Simulation summary

Calculations on migration of the B interstitial in zinc blende indium monophosphide (+1 charge state) with DFT (r2SCAN) yield a migration energy barrier for 3D percolation of 0.77 eV. Calculations on migration of the Ar interstitial in polar orthorhombic hafnium dioxide (neutral) with RPA+ on r2SCAN's orbitals (remark: this method missed its lab check) yield a migration barrier along [1 0 0] of 1.63 eV. With RPA+ on r2SCAN's orbitals, we obtain for C migration by the interstitial mechanism in MgO (rock-salt, charge 0, unpaired electrons: 2) (remark: this method missed its lab check) a migration energy barrier for 3D percolation of 2.95 eV. With RPA+ on r2SCAN's orbitals, we obtain for migration of the Ga interstitial in 3C-carborundum (+3 charge state) (remark: this method missed its lab check) a migration energy barrier for 3D percolation of 2.66 eV. With CCSD(T) embedded in RPA+, we obtain for migration of the Na interstitial in rutile germanium oxide (+1 charge state) (remark: this method missed its lab check) a migration barrier along [0 0 1] of 0.22 eV.